Calculated properties

[r²SCAN] Cr3As (Pm-3n): E above hull = 271 meV atom⁻¹, E_coh = 3.26 eV atom⁻¹, DOS at the Fermi level = 0.59 per eV per atom, bare linear specific-heat coefficient γ_b = 5.60 mJ/(mol K²), density = 7.31 g cm⁻³
[r²SCAN] monoclinic Sr3CaCu (#11): E above hull = 62 meV atom⁻¹, E_coh = 2.25 eV atom⁻¹, DOS at the Fermi level = 0.71 per eV per atom, bare linear specific-heat coefficient γ_b = 8.35 mJ/(mol K²), density = 2.80 g cm⁻³
[r²SCAN] rocksalt ytterbium monosulfide (YbS): E above hull = 0.0 meV atom⁻¹, E_coh = 4.95 eV atom⁻¹, DOS at the Fermi level = 0.51 per eV per atom, bare linear specific-heat coefficient γ_b = 2.40 mJ/(mol K²), density = 7.94 g cm⁻³, DFT+SOC formation energy = -2.453 eV atom⁻¹; vs expt.: cohesive energy = 199.4 kcal/mol (mass spectrometry), density = 7.38 g/cm³, formation enthalpy = -97.9 kcal/mol, or -2.12 eV/atom (298 K)
[r²SCAN] orthorhombic Pt2TiGa (#59): E above hull = 0.0 meV atom⁻¹, E_coh = 5.62 eV atom⁻¹, DOS at the Fermi level = 0.61 per eV per atom, bare linear specific-heat coefficient γ_b = 5.76 mJ/(mol K²), density = 14.04 g cm⁻³, DFT+SOC formation energy = -0.877 eV atom⁻¹
[r²SCAN] SrLa3Al8 (R3m): E above hull = 7 meV atom⁻¹, E_coh = 4.00 eV atom⁻¹, DOS at the Fermi level = 0.65 per eV per atom, bare linear specific-heat coefficient γ_b = 18.4 mJ/(mol K²), density = 4.41 g cm⁻³
[r²SCAN+rVV10] monoclinic Ba2SrIn2Sb4 (#12): E above hull = 10 meV atom⁻¹, E_coh = 3.46 eV atom⁻¹, DOS at the Fermi level = 0.09 per eV per atom, bare linear specific-heat coefficient γ_b = 1.98 mJ/(mol K²), density = 5.67 g cm⁻³, DFT+SOC formation energy = -0.922 eV atom⁻¹
[r²SCAN] cubic CaLa12Co6 (#204): E above hull = 74 meV atom⁻¹, E_coh = 4.07 eV atom⁻¹, DOS at the Fermi level = 0.84 per eV per atom, bare linear specific-heat coefficient γ_b = 37.6 mJ/(mol K²), density = 6.17 g cm⁻³
[r²SCAN] tetragonal Y2Zr (#139): E above hull = 130 meV atom⁻¹, E_coh = 4.51 eV atom⁻¹, DOS at the Fermi level = 1.01 per eV per atom, bare linear specific-heat coefficient γ_b = 7.11 mJ/(mol K²), density = 5.00 g cm⁻³
[r²SCAN+rVV10] monoclinic La6AuS5 (#12): E above hull = 29 meV atom⁻¹, E_coh = 5.89 eV atom⁻¹, DOS at the Fermi level = 0.54 per eV per atom, bare linear specific-heat coefficient γ_b = 15.2 mJ/(mol K²), density = 6.33 g cm⁻³, DFT+SOC formation energy = -2.180 eV atom⁻¹
[r²SCAN] tetragonal ordered Sc3In0.25Al0.75 (#123): E above hull = 31 meV atom⁻¹, E_coh = 4.13 eV atom⁻¹, DOS at the Fermi level = 0.72 per eV per atom, bare linear specific-heat coefficient γ_b = 6.76 mJ/(mol K²), density = 3.43 g cm⁻³
[r²SCAN] cubic Y2CuIn (#225): E above hull = 78 meV atom⁻¹, E_coh = 4.02 eV atom⁻¹, DOS at the Fermi level = 0.61 per eV per atom, bare linear specific-heat coefficient γ_b = 5.76 mJ/(mol K²), density = 6.13 g cm⁻³
[r²SCAN] tetragonal Rh2PdPt3 (#123): E above hull = 2 meV atom⁻¹, E_coh = 5.37 eV atom⁻¹, DOS at the Fermi level = 1.40 per eV per atom, bare linear specific-heat coefficient γ_b = 19.86 mJ/(mol K²), density = 16.84 g cm⁻³, DFT+SOC formation energy = -0.038 eV atom⁻¹
[r²SCAN] tetragonal YPd2Zn9 (#141): E above hull = 18 meV atom⁻¹, E_coh = 2.52 eV atom⁻¹, DOS at the Fermi level = 0.44 per eV per atom, bare linear specific-heat coefficient γ_b = 12.4 mJ/(mol K²), density = 7.96 g cm⁻³
[r²SCAN] tetragonal dimolybdenum boride (Mo2B) (#140): E above hull = 24 meV atom⁻¹, E_coh = 6.14 eV atom⁻¹, DOS at the Fermi level = 0.66 per eV per atom, bare linear specific-heat coefficient γ_b = 4.68 mJ/(mol K²), density = 9.24 g cm⁻³; vs expt.: Sommerfeld coefficient = 8.52 mJ/(mol K²), density = 9.26 g/cm³ (tetragonal)
[r²SCAN+rVV10] orthorhombic Rb2CrAs2 (#72): E above hull = 46 meV atom⁻¹, E_coh = 2.77 eV atom⁻¹, DOS at the Fermi level = 0.69 per eV per atom, bare linear specific-heat coefficient γ_b = 8.20 mJ/(mol K²), density = 3.85 g cm⁻³
[r²SCAN] hexagonal TiCoSi (#189): E above hull = 22 meV atom⁻¹, E_coh = 5.43 eV atom⁻¹, DOS at the Fermi level = 0.39 per eV per atom, bare linear specific-heat coefficient γ_b = 2.73 mJ/(mol K²), density = 5.81 g cm⁻³
[r²SCAN+rVV10] GaSnPo (R-3m): E above hull = 48 meV atom⁻¹, E_coh = 3.10 eV atom⁻¹, DOS at the Fermi level = 0.018 per eV per atom, bare linear specific-heat coefficient γ_b = 0.12 mJ/(mol K²), density = 6.54 g cm⁻³, DFT+SOC formation energy = -0.073 eV atom⁻¹
[r²SCAN] monoclinic In5Ga4Bi2 (#12): E above hull = 101 meV atom⁻¹, E_coh = 2.47 eV atom⁻¹, DOS at the Fermi level = 0.34 per eV per atom, bare linear specific-heat coefficient γ_b = 8.8 mJ/(mol K²), density = 7.32 g cm⁻³, DFT+SOC formation energy = 0.071 eV atom⁻¹
[r²SCAN+rVV10] tetragonal CeScSb (#139): E above hull = 0.0 meV atom⁻¹, E_coh = 4.75 eV atom⁻¹, DOS at the Fermi level = 0.66 per eV per atom, bare linear specific-heat coefficient γ_b = 4.68 mJ/(mol K²), density = 6.09 g cm⁻³
[r²SCAN] cubic Y2RuPd (#225): E above hull = 42 meV atom⁻¹, E_coh = 5.28 eV atom⁻¹, DOS at the Fermi level = 0.40 per eV per atom, bare linear specific-heat coefficient γ_b = 3.80 mJ/(mol K²), density = 7.86 g cm⁻³
[r²SCAN] tetragonal YSc2InN (#123): E above hull = 32 meV atom⁻¹, E_coh = 5.08 eV atom⁻¹, DOS at the Fermi level = 0.47 per eV per atom, bare linear specific-heat coefficient γ_b = 5.60 mJ/(mol K²), density = 5.31 g cm⁻³
[r²SCAN] orthorhombic Y6Mg5Ge (#65): E above hull = 61 meV atom⁻¹, E_coh = 3.33 eV atom⁻¹, DOS at the Fermi level = 0.87 per eV per atom, bare linear specific-heat coefficient γ_b = 24.6 mJ/(mol K²), density = 3.81 g cm⁻³
[r²SCAN] hexagonal Hf4AuC2S (#187): E above hull = 36 meV atom⁻¹, E_coh = 7.01 eV atom⁻¹, DOS at the Fermi level = 0.55 per eV per atom, bare linear specific-heat coefficient γ_b = 10.32 mJ/(mol K²), density = 12.83 g cm⁻³, DFT+SOC formation energy = -1.136 eV atom⁻¹
[r²SCAN] tetragonal YNi4P2 (#136): E above hull = 9 meV atom⁻¹, E_coh = 5.07 eV atom⁻¹, DOS at the Fermi level = 0.72 per eV per atom, bare linear specific-heat coefficient γ_b = 11.90 mJ/(mol K²), density = 7.19 g cm⁻³
[r²SCAN+rVV10] rhombohedral MnPdTe2 (#160): E above hull = 105 meV atom⁻¹, E_coh = 3.59 eV atom⁻¹, DOS at the Fermi level = 0.41 per eV per atom, bare linear specific-heat coefficient γ_b = 3.84 mJ/(mol K²), density = 6.75 g cm⁻³, DFT+SOC formation energy = -0.360 eV atom⁻¹
[r²SCAN] tetragonal SrMg8Rh4 (#139): E above hull = 63 meV atom⁻¹, E_coh = 3.20 eV atom⁻¹, DOS at the Fermi level = 0.45 per eV per atom, bare linear specific-heat coefficient γ_b = 13.7 mJ/(mol K²), density = 4.70 g cm⁻³
[r²SCAN] HfTa2B4 (Immm): E above hull = 17 meV atom⁻¹, E_coh = 7.67 eV atom⁻¹, DOS at the Fermi level = 0.13 per eV per atom, bare linear specific-heat coefficient γ_b = 2.17 mJ/(mol K²), density = 13.02 g cm⁻³, DFT+SOC formation energy = -0.951 eV atom⁻¹
[r²SCAN] orthorhombic Ta6W5Rh (#71): E above hull = 6 meV atom⁻¹, E_coh = 7.95 eV atom⁻¹, DOS at the Fermi level = 0.45 per eV per atom, bare linear specific-heat coefficient γ_b = 12.7 mJ/(mol K²), density = 17.52 g cm⁻³, DFT+SOC formation energy = -0.192 eV atom⁻¹
[r²SCAN] tetragonal Mg3FePt12 (#123): E above hull = 1 meV atom⁻¹, E_coh = 5.42 eV atom⁻¹, DOS at the Fermi level = 0.82 per eV per atom, bare linear specific-heat coefficient γ_b = 30.9 mJ/(mol K²), density = 17.05 g cm⁻³, DFT+SOC formation energy = -0.520 eV atom⁻¹
[r²SCAN] tetragonal LaEuPd4P4 (#123): E above hull = 11 meV atom⁻¹, E_coh = 4.64 eV atom⁻¹, DOS at the Fermi level = 0.45 per eV per atom, bare linear specific-heat coefficient γ_b = 10.6 mJ/(mol K²), density = 8.03 g cm⁻³
[r²SCAN] tetragonal La5MgGa4 (#123): E above hull = 74 meV atom⁻¹, E_coh = 3.79 eV atom⁻¹, DOS at the Fermi level = 0.66 per eV per atom, bare linear specific-heat coefficient γ_b = 15.5 mJ/(mol K²), density = 5.97 g cm⁻³
[r²SCAN] TiGa3 (I4/mmm): E above hull = 5 meV atom⁻¹, E_coh = 3.69 eV atom⁻¹, DOS at the Fermi level = 0.27 per eV per atom, bare linear specific-heat coefficient γ_b = 2.52 mJ/(mol K²), density = 6.95 g cm⁻³; vs expt.: TiGa3 (tetragonal, I4/mmm): Sommerfeld coefficient = 3.6 mJ/(mol K²)